Computed values

r2SCAN meta-GGA gives UCoSn [No. 189] an elastic tensor component C11 of 170 GPa, an elastic tensor component C12 of 64.4 GPa, an elastic tensor component C13 of 81.7 GPa, an elastic tensor component C33 of 185 GPa and an elastic tensor component C44 of 69.0 GPa.